Calculated properties

CuFe2O2(PO4)2 (P21/c)
functional: r2SCAN+U
electronic density of states at the Fermi level N(EF): 0.17 per eV per atom

Y6NiAl2 (P-62m)
functional: r2SCAN
electronic density of states at the Fermi level N(EF): 0.72 per eV per atom

AlInZn2La (No. 119)
functional: r2SCAN
electronic density of states at the Fermi level N(EF): 0.29 per eV per atom

PtPdSr2 (No. 123)
functional: r2SCAN
electronic density of states at the Fermi level N(EF): 0.24 per eV per atom

GaZrHf2 (No. 123)
functional: r2SCAN
electronic density of states at the Fermi level N(EF): 0.72 per eV per atom

Rh2CeB2C (No. 139)
functional: r2SCAN
electronic density of states at the Fermi level N(EF): 0.33 per eV per atom

L12 Rh3Zr
functional: r2SCAN
electronic density of states at the Fermi level N(EF): 0.81 per eV per atom

Sn5GeSe6 (No. 12)
functional: r2SCAN+rVV10
electronic density of states at the Fermi level N(EF): 0.002 per eV per atom

Cu2RhHf (No. 139)
functional: r2SCAN
electronic density of states at the Fermi level N(EF): 0.32 per eV per atom

Co9PrSi4 (No. 140)
functional: r2SCAN
electronic density of states at the Fermi level N(EF): 0.39 per eV per atom

Hf3P2 (Pnma)
functional: r2SCAN
electronic density of states at the Fermi level N(EF): 0.41 per eV per atom

GaY7S5 (No. 63)
functional: r2SCAN
electronic density of states at the Fermi level N(EF): 0.52 per eV per atom

Ta8Cr3O24 (No. 25)
functional: r2SCAN+U
electronic density of states at the Fermi level N(EF): 0.040 per eV per atom

BaMg2Sn2 (P4/nmm)
functional: r2SCAN
electronic density of states at the Fermi level N(EF): 0.17 per eV per atom

RhNb14Ta (No. 65)
functional: r2SCAN
electronic density of states at the Fermi level N(EF): 1.14 per eV per atom

Ir6HfMg5 (No. 65)
functional: r2SCAN
electronic density of states at the Fermi level N(EF): 0.34 per eV per atom

InCuTi (No. 194)
functional: r2SCAN
electronic density of states at the Fermi level N(EF): 0.71 per eV per atom

La8P3OTe4 (No. 166)
functional: r2SCAN+rVV10
electronic density of states at the Fermi level N(EF): 0.43 per eV per atom

Al2AuY3 (No. 123)
functional: r2SCAN
electronic density of states at the Fermi level N(EF): 0.61 per eV per atom

Ti5SiSb2 (No. 140)
functional: r2SCAN
electronic density of states at the Fermi level N(EF): 0.79 per eV per atom

CuNiBa2N (No. 123)
functional: r2SCAN
electronic density of states at the Fermi level N(EF): 0.45 per eV per atom

InCuSr (No. 11)
functional: r2SCAN
electronic density of states at the Fermi level N(EF): 0.54 per eV per atom

Ga4Pd2Y3 (No. 12)
functional: r2SCAN
electronic density of states at the Fermi level N(EF): 0.28 per eV per atom

Zn5Ca6Si (No. 65)
functional: r2SCAN
electronic density of states at the Fermi level N(EF): 0.47 per eV per atom

Cu2Ca2SrGe2 (No. 166)
functional: r2SCAN
electronic density of states at the Fermi level N(EF): 0.32 per eV per atom

SnSr3Ge3 (No. 63)
functional: r2SCAN
electronic density of states at the Fermi level N(EF): 0.36 per eV per atom

Bi3La (No. 139)
functional: r2SCAN+rVV10
electronic density of states at the Fermi level N(EF): 0.64 per eV per atom

GaAg2Ca6 (No. 69)
functional: r2SCAN
electronic density of states at the Fermi level N(EF): 0.56 per eV per atom

MoHf2C3 (No. 164)
functional: r2SCAN
electronic density of states at the Fermi level N(EF): 0.21 per eV per atom

In2NiSc5 (No. 55)
functional: r2SCAN
electronic density of states at the Fermi level N(EF): 0.71 per eV per atom

NiSc6S4 (Cmcm)
functional: r2SCAN
electronic density of states at the Fermi level N(EF): 0.46 per eV per atom

SnAu2Mg4 (No. 166)
functional: r2SCAN
electronic density of states at the Fermi level N(EF): 0.32 per eV per atom